Simulation summary

| compound | symmetry | theory | remark | result |
|---|---|---|---|---|
| InAgRb₂Br₆ | Pmc2₁ | r2SCAN+rVV10 | - | net magnetic moment 0.00 μB/formula unit |
| GdTmIn | P63/mmc | GGA-PBEsol | another spin order may be lower | net magnetic moment per f.u. 8.17 μ_B |
| WZrTe | P4/nmm | r2SCAN+rVV10 | - | net magnetic moment per f.u. 0.00 μ_B |
| Ag₃Li₂Eu | Cmmm | GGA-PBEsol | another spin order may be lower | net magnetic moment per f.u. 7.19 μ_B |